Calculated properties

| Formula | Symmetry | Functional | Result | lab value |
|---|---|---|---|---|
| TiSb2 | I4/mcm | PET-MAD, by thermodynamic integration | melting temperature T<sub>m</sub> calculated with a foundation potential 1298 K; latent heat of fusion (universal MLIP) 74.1 kJ/mol; volume change on melting (universal potential) 15.0 % | melting point 1010 °C (incongruent, peritectic, thermal analysis) |
| Ta<sub>6</sub>CN | P-31c | DFT-r2SCAN | energy above hull (E<sub>hull</sub>) 108 meV per atom; cohesive energy per atom 8.07 eV per atom; N(E<sub>F</sub>) 0.79 per eV per atom; γ<sub>bare</sub> 14.88 mJ/(mol K²); crystallographic density D<sub>x</sub> 15.47 g cm⁻³; DFT+SOC formation energy -0.564 eV per atom | - |